DFT results

At the r²SCAN level, NbPdAu (I4mm) shows an electric field gradient asymmetry η at the niobium nucleus of 0.00, an EFG Vzz (Pd) of 1.56 ×10²¹ V/m² and an electric field gradient asymmetry η at the palladium nucleus of 0.00. At the r²SCAN level, CaRhZn (Imma) shows a shear modulus of elasticity of 35.6 GPa, a modulus of elasticity of 94.8 GPa, a Poisson's ratio σ of 0.33, a volumetric mass density of 6.44 g/cm³, a hydrostatic bulk modulus of 92.1 GPa and a universal anisotropy index (5G_V/GR + KV/KR − 6) of 0.84. At the r²SCAN level, Li10Ca9La6Mg4Au16Te15 (P4/mmm) (wavelength: 633, thickness: 10) shows a lowest plasma energy ħω_p over all polarisations of 0.02 eV, an ωp,mid/ωp,max (principal values) of 1, a 633 nm reflectivity of 60 %, a plasmonic figure of merit −ε′/ε″ at 633 nm of 0.71, a lightness in CIE L*a*b* colour space of 72 and a CIE a* of 9. According to r²SCAN, Mo20FeSi42 (P2) has a shear modulus of elasticity of 160 GPa and a modulus of elasticity of 385 GPa. According to r²SCAN+rVV10 and r²SCAN, beta-SeO2 (remark: signs depend on the cell's orientation) has a piezoelectric stress constant (e15) of 0.85 C m⁻², a piezoelectric stress constant (e24) of 0.25 C m⁻², a piezoelectric stress constant (e31) of 0.53 C m⁻², a piezoelectric stress constant (e32) of 0.14 C m⁻² and a piezoelectric stress constant (e33) of 0.83 C m⁻². At the HSE level, Cd3Zn3S4Te2 (P3m1) shows a computed band-gap energy of 1.31 eV. According to rVV10, Mn4Fe3Ni (I4/mmm) has a local orbital moment on the most magnetic species of 0.021 Bohr magnetons, a Poisson's ratio (Hill) of 0.294, a polycrystalline longitudinal elastic wave velocity vl of 6.284 km s⁻¹, a shear sound speed (polycrystalline) of 3.394 km s⁻¹ and a θD^el of 498.2 K. At the r²SCAN level, Sc6ZnSb2 (P-62m) (remark: metallic, and in good metals electrons carry most of the heat) shows a B/G of 1.72, a longitudinal acoustic velocity of 5.25 km s⁻¹, a transverse speed of sound of 3.01 km s⁻¹, a mean sound speed of 3.34 km s⁻¹, a Debye temp. of 350 K and a theoretical minimum κL of 0.78 W m⁻¹ K⁻¹. According to r²SCAN+U, KMnCmWO6 (P21) has an E_above_hull of 0.0 meV/atom, a volumetric mass density of 8.01 g/cm³ and a M_tot of 0.00 μB per formula unit. According to PBEsol+DMFT, TaNb3Co8Al4 (Pm-3m) has a largest long-lived d-shell local moment in the paramagnetic state of 0.531 Bohr magnetons, a largest instantaneous d-shell moment m_inst of 1.704 Bohr magnetons and a ratio of the quasiparticle effective mass to the band mass of 1.980. According to r²SCAN, Sr2PdZn4Ge3 (P-4m2) has a mean Sr Bader volume of 18.7 Å3, a mean Pd Bader volume of 22.2 Å3, a mean Zn Bader volume of 16.4 Å3 and a mean Ge Bader volume of 24.6 Å3. At the PBEsol+DMFT level, CrPd4Au3 (I4/mmm) shows a largest long-lived d-shell local moment in the paramagnetic state of 4.258 Bohr magnetons and a largest instantaneous d-shell moment m_inst of 4.357 Bohr magnetons. At the r²SCAN level, cubic double perovskite Sr2AlTaO6 ((110)-plane biaxial strain: +1%) shows a frequency of the lowest Γ-point optical mode (negative values denote imaginary frequencies) of 39.96 cm^-1, an orientationally averaged electronic relative permittivity εr,∞ of 4.013 and a directionally averaged long-wavelength refractive index of 2.003. According to r²SCAN, PdPtF6 (R-3) has an absolute value of the spin moment μS at the Pd site (SOC included) of 1.38 Bohr magnetons and a total spin magnetization with SOC of 1.98 μB per formula unit. According to r²SCAN, CoUS3 (Pnma) has a PDOS(EF) of cobalt 3d orbitals per eV per atom of Co of 0.32, a PDOS(EF) of uranium 6d orbitals per eV per atom of U of 0.051, a PDOS(EF) of uranium 5f orbitals per eV per atom of U of 0.56 and a PDOS(EF) of sulfur 3p orbitals per eV per atom of S of 0.13. According to r²SCAN, Rb2KNb3O9 (P3m1) (at 3 GPa) has a computed Eg^dir of 2.962 eV. According to PBEsol+SOC, PdTeI (P42/mmc) has a superconducting pairing gap of 0.062 meV, a superconducting London penetration depth of 63 nm, a superconducting coherence length of 1600 nm, a Sommerfeld constant γ including the electron-phonon factor (1 + λ) of 3.5 mJ/(K² mol of formula units), a D(EF) including both spins of 0.34 per eV per atom and an intraband plasma frequency Ωp of 3.8 eV. At the r²SCAN level, Ti2Ir3Ga2 (R-3m) shows an unscreened plasma energy of the conduction electrons of 3.62 eV, a minimum unscreened plasma energy over polarizations of 3.31 eV, a lowest plasmon excitation energy of 14.31 eV, a solar absorptance at zero transmittance of 51 %, a luminous transmittance T_lum for a 10 nm thin film of 24 % and a hyperbolic window width of 0.00 eV. According to r²SCAN+rVV10 with HSE06 band edges, tetragonal ZrO2(100) grown on tetragonal InGaAs2(100) [zincblende (110)] has a hole barrier from ZrO2 into InGaAs2 of -3.15 eV and an electron barrier from InGaAs2 into ZrO2 of 1.98 eV. At the r²SCAN level, Mg2Ir5ZnB2 (P4/mbm) shows an average vibrational frequency of the magnesium atoms of 255 cm^-1, an average vibrational frequency of the iridium atoms of 130 cm^-1, an average vibrational frequency of the zinc atoms of 212 cm^-1 and an average vibrational frequency of the boron atoms of 515 cm^-1. According to r²SCAN, CaPt4Ga2 (P42/mnm) has an EFG Vzz (Ca) of 1.36 ×10²¹ V/m², an electric field gradient asymmetry η at the calcium nucleus of 0.55, an absolute value of the nuclear quadrupole coupling constant of calcium of 1.34 MHz, a highest Ca NQR frequency of 0.278 MHz, an EFG Vzz (Ga) of 8.09 ×10²¹ V/m² and an electric field gradient asymmetry η at the gallium nucleus of 0.05. According to r²SCAN with HSE06 band edges, S on P's site in β-ZnP2 (P21/c) (site 4e at 0.38 0.57 0.72) has an E_ZPL (electron capture, initial charge +1) of 0.88 eV, a reorganization energy for electron capture by the q = +1 defect of 0.30 eV, an average phonon energy ⟨ħω⟩ for electron trapping at a defect of charge +1 of 26 meV, a HR factor S, lower limit (e⁻ capture, charge state +1) of 11.6, a classical barrier for nonradiative electron capture in the +1 charge state of 0.28 eV and an emission peak energy for radiative electron capture in charge state +1 of 0.58 eV. At the r²SCAN level, LaMgIn6 (P4/mmm) shows a L* (CIELAB colour) of 92, an a* coordinate in CIELAB color space of -2, a yellowness (b*) of 5 and a CIELAB chroma C* of 5. According to BEEF-vdW, PtBiS (P213) has a density of states within about 0.4 eV of the Fermi energy of 0.451 states/eV per atom, a GH of 28.03 GPa, a Hill Young's modulus EH of 75.69 GPa, a C11 of 128.8 GPa, a C12 of 62.03 GPa and a C44 of 24.93 GPa.